Computed values

Ce3NaK4S8 in R-3m; r2SCAN+rVV10; electronic density of states at the Fermi level N(E_F) 0.92 per eV per atom
Zn2NaKAs2 in P-3m1; PBEsol; calculated energy gap 0.4 eV
Sn2Ga3CoSc3 in P-62m; MACE-MPA-0 (machine-learned potential); Voigt–Reuss–Hill shear modulus 33.95 GPa; modulus of elasticity (Hill average) 88.70 GPa; elastic stiffness constant C11 104.2 GPa; elastic stiffness constant C12 61.19 GPa; elastic stiffness constant C13 58.04 GPa; elastic stiffness constant C33 126.5 GPa
YMg2 in I4/mmm; PBEsol; a-axis length 3.356 angstrom; lattice constant c 13.48 angstrom; D_calc 3.008 g cm⁻³; average nearest-neighbour interatomic distance 3.208 angstrom
Li7Cu2N3 in R-3m; HSE06; calculated smallest direct gap 1.69 eV; calculated band-gap energy (incl. SOC) 1.05 eV
Al2ZnSiN4 in Pm; HSE06@PBE; calculated E_g^dir 4.015 eV
Fe2HfP2 in I4/mmm; r2SCAN; plasma frequency ω_p 4.25 eV; root-mean-square Fermi velocity 4.68 ×10⁵ m/s; ρ_0λ product 13.1 ×10⁻¹⁶ Ω m²; ω_p,min 3.78 eV; largest principal plasma frequency 5.05 eV; ρλ product along the best axis 9.80 ×10⁻¹⁶ Ω m²
RhCaSiN in P4/nmm; HSE06; heat of formation -1.2 eV atom⁻¹
Y6Sb3As2Se in C2/m; r2SCAN+rVV10; ε_2^inter(3 eV) 11; ε_2^inter(5 eV) 9.3
HfK2F6 in C2/c; r2SCAN; cohesive energy including spin-orbit coupling 5.15 eV atom⁻¹
AlMnLa3S7 in P63, at 300 K; r2SCAN; 50% thermal conductivity accumulation frequency 37 1/cm; 90% thermal conductivity accumulation frequency 90 1/cm
α-LaS2, at 600 K; r2SCAN; third-order anharmonic force in classically sampled thermal configurations as a percent of the harmonic force 25; % of heat-carrying phonon scattering from 4ph processes 10; wave-like tunneling share of κ_L in percent 14